| Crystal | Space group | Theory | Mean Bader charge (Y) [e] | Mean Bader charge (Ir) [e] | Mean Bader charge (Pd) [e] | Mean Bader charge (In) [e] |
|---|---|---|---|---|---|---|
| intermetallic Y3Ir2PdIn3 | P-62m, no. 189 | r2SCAN meta-GGA | 1.70 | -1.94 | -1.24 | 0.00 |